Calculated properties

In3Au10 in P63/m by DFT-r2SCAN => reflectance at a wavelength of 450 nm 62 %, reflectance at a wavelength of 550 nm 61 %, reflectance at a wavelength of 633 nm 75 %, reflectance at a wavelength of 650 nm 78 %